DFT results

Formula; Symmetry; Theory; Remark; Result
YScGa4N6; Cm; SevenNet-l3i5 (machine-learned potential); -; volume of the unit cell (24 atoms) 314.8 Å³
BaLi; Pm-3m; PBEsol; -; "volume of the unit cell (2 atoms) 81.06 Å³; volume per atom 40.53 Å³"
tetragonal neodymium cobalt antimonide NdCoSb2; P4/nmm, #129; PBEsol; -; "volume of the unit cell 178.7 Å³; number of atoms in the cell 8"
tetragonal strontium rhodium germanide SrRhGe3; I4mm, #107; AM05; -; "volume of the unit cell (Z = 2) 197.9 Å³; volume per atom 19.79 Å³"
monoclinic yttrium scandium aluminum nitride YSc4AlN6; C2/m, #12; PBEsol; -; volume of the unit cell (Z = 2) 272.0 Å³
MgBeO2; P3m1; SevenNet-l3i5 (machine-learned potential); -; volume of the unit cell (Z = 1) 38.55 Å³
cubic intermetallic Mn3Pt; Pm-3m, #221; rMS-RPBEl; "not the ground state; doubtful"; "volume of the unit cell (4 atoms) 48.25 Å³; volume per atom 12.06 Å³"
rhombohedral nickel vanadium oxide NiV3O6; R3, #146; r²SCAN; -; "volume of the unit cell (hexagonal axes) 291.9 Å³; number of formula units Z 3"
hexagonal tantalum iron phosphide Ta6FeP2; P-62m, #189; PBEsol; -; volume of the unit cell (Z = 1) 138.2 Å³
orthorhombic NbWGeSi3; Amm2, #38; PBEsol; -; "volume of the unit cell 171.3 Å³; number of formula units Z 2"
rhombohedral Ga7P2N4Sb; R3m, #160; HSE12s; -; "volume of the unit cell (hexagonal axes, Z = 3) 674.2 Å³; volume per atom 16.05 Å³"
tetragonal rubidium manganese platinum fluoride Rb2MnPtF6; I4/mmm, #139; r²SCAN; -; "volume of the unit cell 341.4 Å³; number of atoms in the cell 20"
monoclinic beryllium magnesium telluride BeMg3Te4; Cm, #8; r²SCAN; doubtful: two programs disagree under PBEsol; "volume of the unit cell 492.2 Å³; number of atoms in the cell 16; volume per atom 30.76 Å³"
tetragonal titanium tantalum oxide TiTaO4; I4_1md, #109; PBEsol; -; volume of the unit cell (24 atoms) 267.4 Å³
YNdO3; P3m1; PBE; -; "volume of the unit cell 72.77 Å³; number of atoms in the cell 5"
CuAuS3; C2/c; r²SCAN; -; volume of the unit cell (40 atoms) 866.8 Å³
TaMnIrAl; F-43m; MACE-MPA-0 (machine-learned potential); -; "volume of the unit cell 227.8 Å³; number of formula units Z 4"
HfNbV2C4; Cmmm; PET-MAD-S 1.6 (machine-learned potential); -; volume of the unit cell (Z = 2) 168.7 Å³
triclinic Ba7Sr8Sn(O2)16; P1, #1; r²SCAN0; -; volume of the unit cell (48 atoms) 746.4 Å³
Sc2S5; Immm; r²SCAN+rVV10; -; "volume of the unit cell 337.4 Å³; number of atoms in the cell 14"
orthorhombic YAt3; Cmcm, #63; HSE06+D3(BJ); -; volume of the unit cell (Z = 4) 586.8 Å³
trigonal V6PN2; P312, #149; PW91; -; "volume of the unit cell 107.5 Å³; number of formula units Z 1; volume per atom 11.95 Å³"
cubic potassium niobium telluride K3NbTe4; I-43m, #217; r²SCAN+rVV10; -; "volume of the unit cell 604.3 Å³; number of formula units Z 2"
tetragonal intermetallic Ta2AuAl; I4/mmm, #139; vdW-DF3-opt1; -; "volume of the unit cell (8 atoms) 132.8 Å³; volume per atom 16.60 Å³"
rhombohedral ordered Al0.5Ga0.5; R-3m, #166; MACE-MPA-0 (machine-learned potential); -; volume of the unit cell (hexagonal axes, 6 atoms) 103.9 Å³
cubic potassium nickel oxide K2Ni2O3; I2_13, #199; r²SCAN+U; -; "volume of the unit cell 543.5 Å³; number of formula units Z 4"
monoclinic yttrium carbide Y2C3; C2/m, #12; r²SCAN; -; volume of the unit cell (10 atoms) 140.5 Å³
hexagonal tantalum zinc aluminum nitride Ta4ZnAlN2; P-6m2, #187; HSE06; -; volume of the unit cell (8 atoms) 109.6 Å³
orthorhombic titanium iron platinum nitride Ti2FePtN; Cmmm, #65; MACE-MPA-0 (machine-learned potential); -; "volume of the unit cell 126.0 Å³; number of formula units Z 2"
Ba2GdInSe5; Cmc21; r²SCAN; -; "volume of the unit cell (Z = 4) 1111 Å³; volume per atom 30.87 Å³"
tetragonal intermetallic FePt2Ni; P4/mmm, #123; LDA; -; "volume of the unit cell 51.55 Å³; number of atoms in the cell 4"
rhombohedral Cd3(CO3)2; R-3c, #167; r²SCAN; -; "volume of the unit cell (hexagonal axes) 963.6 Å³; number of atoms in the cell 66"